Computed values

With DFT-HSE06, we obtain for K2InGaTe4 [No. 82] (I-4 ordering, 33% unlike pairs) (remark: doubtful: the cells may differ in a second way, such as a distortion that only some of them made, so their differences needn't come from the stated change) a configurational energy relative to the ordered I-4 structure containing 100% unlike pairs of 0.245 meV atom⁻¹.